Computed values

At the r2SCAN+rVV10 level, BiPdNp (F-43m) shows a volume of the unit cell of 309.4 Å³ and a number of atoms in the cell of 12. According to r²SCAN, CsRbPtI6 (F-43m) has a volume of the conventional unit cell of 1510 Å³ and a number of atoms in the cell of 36. According to WC, CaMg2Bi2 (P-3m1) has a cell volume V of 149.7 Å³ and a number of formula units Z of 1. At the GGA-PBEsol level, Ta2Co3Al3 (P4mm) shows a cell volume (8 atoms) of 107.9 Å³ and a volume per atom of 13.49 Å³. According to MACE-MPA-0 (machine-learned potential), Fe2Ir (C2/m) has a cell volume V (12 atoms) of 154.0 Å³. At the optPBE-vdW level, Co2LuGe2 (Fmmm) shows a cell volume of 310.7 Å³ and a number of formula units Z of 4. According to GGA-PBEsol, InMg9Si2 (P4/mmm) has a conventional cell volume of 239.8 Å³, a number of formula units Z of 1 and a volume per atom of 19.99 Å³. At the GGA-PBE level, Ir4ErB4 (P42/n) shows a volume of the unit cell (18 atoms) of 230.8 Å³ and a volume per atom of 12.82 Å³. At the r²SCAN level, AlGaPt (Pnma) shows a volume of the unit cell of 188.3 Å³, a number of atoms in the cell of 12 and a volume per atom of 15.69 Å³. At the r²SCAN level, NiAg2GeS4 (I-4) shows a volume of the conventional unit cell of 330.6 Å³ and a number of atoms in the cell of 16. At the r²SCAN level, Ca5Pt2As (I4/mcm) shows a unit-cell volume of 828.2 Å³ and a number of formula units Z of 4. At the GGA-PBEsol level, HfWZrC3 (P3m1) shows a cell volume V (Z = 1) of 69.57 Å³ and a volume per atom of 11.59 Å³. At the rev-vdW-DF2 level, PtTl2Br4 (Cmmm) shows a unit cell volume of 463.5 Å³, a number of formula units Z of 2 and a volume per atom of 33.11 Å³. At the HSE06 level, MnMg3O4 (I4/mmm) (remark: not the ground state) shows a unit cell volume of 156.0 Å³ and a number of formula units Z of 2. At the r²SCAN level, Si2O7B2 (P-3) shows a unit cell volume of 138.5 Å³, a number of atoms in the cell of 11 and a volume per atom of 12.59 Å³. According to r2SCAN+rVV10, Ag8BaTe6 (R-3) has a unit cell volume (hexagonal axes, 45 atoms) of 1266 Å³. According to r2SCAN+rVV10, Ra2Cs2O3 (P21/c) has a volume of the conventional unit cell of 401.0 Å³, a number of formula units Z of 2 and a volume per atom of 28.64 Å³. According to LDA, 24R-carborundum has a unit cell volume (hexagonal axes, 48 atoms) of 490.4 Å³. According to PET-OMat-S (machine-learned potential), VW3Ta2C6 (Cm) has a conventional cell volume of 255.9 Å³, a number of atoms in the cell of 24 and a volume per atom of 10.66 Å³. At the r²SCAN level, Sn4Ca2Ba (Immm) shows a cell volume V (14 atoms) of 459.8 Å³. At the HSE06 level, ZnMg3 (P-6m2) shows a volume of the conventional unit cell of 83.06 Å³, a number of formula units Z of 1 and a volume per atom of 20.76 Å³. At the HSE06 level, CuMn2V3P6O24 (P1) shows a volume of the unit cell (Z = 1) of 433.4 Å³. According to r2SCAN+rVV10, CrBi2Tl3Te6 (C2/m) has a volume of the conventional unit cell (Z = 2) of 782.2 Å³ and a volume per atom of 32.59 Å³. According to r²SCAN, ZnCu2O2 (I4/mmm) has a volume of the conventional unit cell (20 atoms) of 355.6 Å³. According to r²SCAN, Sn13Nb (P4/m) has a cell volume V of 386.4 Å³ and a number of atoms in the cell of 14. According to HSE06, In2SrBa2O6 (C2/m) has a volume of the unit cell of 741.8 Å³ and a number of formula units Z of 4. According to PET-OMat-S (machine-learned potential), Cd4Te3S (Pm-3m) has a unit cell volume of 216.2 Å³ and a number of formula units Z of 1. At the GGA-PBEsol level, AuNi2Ti (P4/mmm) shows a cell volume V (4 atoms) of 52.23 Å³. According to r²SCAN, In2La (Imma) has a cell volume V of 341.4 Å³ and a number of formula units Z of 4. According to r2SCAN+D3(BJ), RbAgH2I4 (I222) has a cell volume V (16 atoms) of 533.3 Å³. According to GGA-PBEsol, BaGa4O7 (P63/m) has a volume of the unit cell (Z = 2) of 305.8 Å³ and a volume per atom of 12.74 Å³. According to GGA-PBEsol, BaHgZn2 (R3m) has a cell volume V (hexagonal axes) of 307.3 Å³ and a number of formula units Z of 3.